First-principles data

Experiment gives MnBe2 (P63/mmc) a density of 4.494 g/cm³ (X-ray density). When MnBe2 (space group P63/mmc) is calculated with DFT (r2SCAN), the formation energy relative to the convex hull is 0.0 meV atom⁻¹, the cohesive energy per atom is 3.85 eV per atom, the density of states at the Fermi energy is 0.19 per eV per atom, the unenhanced Sommerfeld coefficient γ is 1.35 mJ/(mol K²) and the ρ is 4.32 g/cm3.
When orthorhombic B<sub>3</sub>RhTa (space group #63) is calculated with DFT (r2SCAN), the formation energy relative to the convex hull is 19 meV atom⁻¹, the cohesive energy per atom is 7.00 eV per atom, the density of states at the Fermi energy is 0.20 per eV per atom, the unenhanced Sommerfeld coefficient γ is 2.40 mJ/(mol K²), the ρ is 11.22 g/cm3 and the formation energy per atom including spin-orbit coupling is -0.599 eV per atom.